First-principles data

## TaNb2Sn (P42/mmc), spin-orbit: if heavy
Eliashberg theory (on r²SCAN's linear response, with PBEsol's spin-orbit correction) results
coherence length without defects in r2SCAN, with any correction for spin-orbit coupling: 9 nm
spread of the superconducting gap over the Fermi surface in r2SCAN, with any correction for spin-orbit coupling: 37 %
product of λ and the phonons' mean square energy in r2SCAN, with any correction for spin-orbit coupling: 328 meV²